Simulation summary

## monoclinic PuAc2K3O6 in C2/m, No. 12
r2SCAN results
magnetic moment: 0.00 μB per formula unit